When SnPd7P2Te2 (I4/mmm) is calculated with r²SCAN, the L* (CIELAB colour) is 86, the CIELAB a* is 0.00, the CIELAB b* is 4 and the chroma (C*ab) is 4.

We ran r²SCAN on Mo4Bi2SrO16 (C2/c) and found that its elastic stiffness C44 is 22.9 GPa, its elastic stiffness C55 is 24.0 GPa, its elastic stiffness C66 is 31.0 GPa, its elastic stiffness C15 is -4.5 GPa, its elastic stiffness C25 is 0.9 GPa and its elastic stiffness C35 is 12.0 GPa.

We ran r²SCAN on RuMnCr2 (P4mm) and found that its shear modulus μ is 91.9 GPa, its E-modulus is 225 GPa, its Poisson ratio is 0.22, its calculated density is 8.03 g cm⁻³, its hydrostatic bulk modulus is 135 GPa and its elastic anisotropy index Aᵁ is 0.29.

We ran HSE06 on SrNa2O2 (P-3m1) and found that its theoretical smallest direct gap is 4.229 eV.

When PtCoFe (Pnma) is calculated with PBEsol, the volume per atom is 12 Å^3/atom.

When La2Ag5Zn3 (Ibam) is calculated with r²SCAN, the n(Zn 3d) per atom summed over filled states is 10 and the centroid of the occupied Zn 3d PDOS (EF = 0) is -7.50 eV.

We ran dielectric-dependent PBE0 on a-Sc0.9Ca0.1O1.45 on top of 4H-SiC (remark: a learned potential made the glass) and found that its theoretical Eg of the dielectric is 6.071 eV.

When interstitial Cl in CdO (Fm-3m) is calculated with the study of a defect (r2SCAN, against HSE06's band edges), the defect formation energy for a midgap Fermi level, minimized over the allowed atomic chemical potentials is 4.86 eV and the interstitial formation energy at mid-gap (elemental reference) is 3.48 eV.